First-principles data

IrNi3 (space group R-3m)
functional: r²SCAN with spin–orbit coupling
magnetic hardness parameter κ: 3.58
BH_max limit: 99 kJ/m³
spin magnetisation: 0.70 T